Ta-Rh-Al compound Ta2RhAl3 in P6_3/mmc, #194
functional: PBEsol
frequency of the lowest Γ-point optical mode (negative values denote imaginary frequencies): 81.14 cm⁻¹
phonon contribution to the basal-plane electrical resistivity at 300 K: 61.55 μΩ·cm
ρc (phonon-limited, 300 K): 28.87 μΩ·cm
electron-phonon coupling constant λ: 0.442
mean free path of electrons at 300 K: 4.010 nm

Ga7P5Sb2 in R3m
functional: PET-MAD-S 1.6 (machine-learned potential)
frequency of the lowest Γ-point optical mode (negative values denote imaginary frequencies): 33.57 cm⁻¹

Zr-In compound Zr8In in I4/mmm, #139
functional: PBEsol
frequency of the lowest Γ-point optical mode (negative values denote imaginary frequencies): 68.57 cm⁻¹

CaAg2Sn3 in P6/mmm
functional: PBEsol
frequency of the lowest Γ-point optical mode (negative values denote imaginary frequencies): -34.96 cm⁻¹

rhombohedral S in R-3, #148, pressurized to 1 GPa
functional: PET-OMAD-S+D3(BJ) (machine-learned potential)
frequency of the lowest Γ-point optical mode (negative values denote imaginary frequencies): 120.1 cm⁻¹

wurtzite ZnS, (11-20) plane strained biaxially by +1.5%
functional: Stillinger-Weber (force field)
frequency of the lowest Γ-point optical mode (negative values denote imaginary frequencies): 82.29 cm⁻¹

hafnium germanide HfGe2 in Cmcm, #63, (001) plane strained biaxially by -1.5%
functional: PBEsol
frequency of the lowest Γ-point optical mode (negative values denote imaginary frequencies): 75.94 cm⁻¹

L12 CrPd3
functional: HSEsol
remark: not the ground state
frequency of the lowest Γ-point optical mode (negative values denote imaginary frequencies): 143.5 cm⁻¹